Computed values

## Al₂(CN₂)₃ in R3̄c
Boltzmann equation in r²SCAN results
relative coherence contribution to the lattice thermal conductivity at 300 K (r2SCAN): 5.00 %
κ_ph anisotropy ratio (max/min, 300 K, r2SCAN-BTE): 1.50
lattice thermal conductivity along the least conductive direction at 300 K (BTE, r2SCAN): 12.59 W/mK
mean fractional phonon linewidth ⟨Γ/ω⟩ at T = 300 K from r²SCAN: 1.1 %
average κ_L at 300 K (BTE, r2SCAN): 14.68 W/mK